First-principles data

At the r²SCAN level, rhombohedral Ni3S3Zr (R-3, no. 148) shows a dNN(Ni–S) of 2.20 angstrom and a dNN(Zr–S) of 2.61 angstrom.

According to r²SCAN, hexagonal Al12La2Ni7 (P-6, no. 174) has a dNN(Ni–Al) of 2.36 angstrom, a dNN(La–Al) of 3.12 angstrom and a dNN(La–Ni) of 3.14 angstrom.

At the r2SCAN+rVV10 level, C18H17BrO4 (P-1) shows a dNN(C–H) of 1.08 angstrom, a dNN(C–O) of 1.24 angstrom, a dNN(C–C) of 1.36 angstrom and a dNN(C–Br) of 1.90 angstrom.

At the r²SCAN level, La3Rh9Sn3Si2 (P-62m) shows a dNN(Rh–Si) of 2.42 angstrom, a dNN(Rh–Rh) of 2.73 angstrom, a dNN(Rh–Sn) of 2.76 angstrom and a dNN(La–Rh) of 2.95 angstrom.

According to r2SCAN+rVV10, C12H14Cl2N2Pd (P-1) has a dNN(H–C) of 1.08 angstrom, a dNN(N–C) of 1.34 angstrom, a dNN(C–C) of 1.38 angstrom, a dNN(N–Pd) of 2.02 angstrom and a dNN(Pd–Cl) of 2.31 angstrom.

At the r2SCAN+rVV10 level, Tl2AgCuSe4 (I-4) shows a dNN(Cu–Se) of 2.39 angstrom, a dNN(Ag–Se) of 2.62 angstrom and a dNN(Tl–Se) of 2.69 angstrom.

At the r²SCAN level, BaY2O4 (Pnma) shows a dNN(Y–O) of 2.25 angstrom and a dNN(Ba–O) of 2.71 angstrom.

At the r2SCAN+U level, tetragonal MnO4Rb2Sn (I-4, no. 82) shows a dNN(Sn–O) of 1.96 angstrom, a dNN(Mn–O) of 2.04 angstrom and a dNN(Rb–O) of 2.83 angstrom.

According to r²SCAN, tetragonal Cu4PdZn4 (I4/mmm, no. 139) has a dNN(Cu–Cu) of 2.53 angstrom, a dNN(Zn–Zn) of 2.57 angstrom and a dNN(Pd–Zn) of 2.63 angstrom.

According to r²SCAN, rhombohedral Au2Li2Sb2Sr (R-3m, no. 166) has a dNN(Au–Sb) of 2.71 angstrom, a dNN(Li–Sb) of 2.88 angstrom and a dNN(Sr–Sb) of 3.46 angstrom.

According to r²SCAN, monoclinic F3Rb2Tl (C2/m, no. 12) has a dNN(Rb–F) of 2.79 angstrom and a dNN(Tl–F) of 2.80 angstrom.

At the r²SCAN level, orthorhombic Ag5Al4Ca2 (Fmmm, no. 69) shows a dNN(Ag–Al) of 2.59 angstrom and a dNN(Ca–Al) of 3.25 angstrom.

At the r2SCAN+U level, trigonal MnO6SnW (P-31c, no. 163) shows a dNN(W–O) of 1.93 angstrom, a dNN(Sn–O) of 2.06 angstrom and a dNN(Mn–O) of 2.24 angstrom.

At the r²SCAN level, tetragonal MnRh6Ru (P4/mmm, no. 123) shows a dNN(Rh–Rh) of 2.65 angstrom, a dNN(Ru–Rh) of 2.67 angstrom and a dNN(Mn–Rh) of 2.69 angstrom.

According to r2SCAN+U, triclinic H3O16P4W2 (P1, no. 1) has a dNN(H–O) of 0.98 angstrom, a dNN(P–O) of 1.48 angstrom and a dNN(W–O) of 1.88 angstrom.

According to r²SCAN, hexagonal AsCaRh (P-62m, no. 189) has a dNN(Rh–As) of 2.57 angstrom and a dNN(Ca–As) of 2.89 angstrom.

At the r²SCAN level, tetragonal Mn4Ni4Pt5 (I4/m, no. 87) shows a dNN(Ni–Ni) of 2.39 angstrom and a dNN(Mn–Pt) of 2.58 angstrom.

At the r2SCAN+rVV10 level, monoclinic C12H16Br2 (P2_1/c, no. 14) shows a dNN(C–H) of 1.08 angstrom, a dNN(C–C) of 1.40 angstrom and a dNN(C–Br) of 2.01 angstrom.

At the r²SCAN level, orthorhombic AlFe2La (Pmma, no. 51) shows a dNN(Fe–Fe) of 2.47 angstrom, a dNN(Fe–Al) of 2.56 angstrom and a dNN(La–Fe) of 2.98 angstrom.

According to r²SCAN, rhombohedral Co2SnTi2 (R-3m, no. 166) has a dNN(Co–Co) of 2.53 angstrom, a dNN(Ti–Co) of 2.56 angstrom and a dNN(Co–Sn) of 2.68 angstrom.

At the r²SCAN level, trigonal O6SrTeZr (P-31c, no. 163) shows a dNN(Te–O) of 1.93 angstrom, a dNN(Zr–O) of 2.11 angstrom and a dNN(Sr–O) of 2.56 angstrom.

According to r²SCAN, hexagonal AgCe3S7Si (P6_3, no. 173) has a dNN(Si–S) of 2.11 angstrom, a dNN(Ag–S) of 2.44 angstrom and a dNN(Ce–S) of 2.90 angstrom.

According to r2SCAN+rVV10, BiGaO3 (R-3) has a dNN(Ga–O) of 1.97 angstrom and a dNN(Bi–O) of 2.09 angstrom.

At the r²SCAN level, monoclinic Co2In5Ti4 (P2/m, no. 10) shows a dNN(Ti–Co) of 2.47 angstrom, a dNN(Co–In) of 2.73 angstrom and a dNN(In–In) of 2.94 angstrom.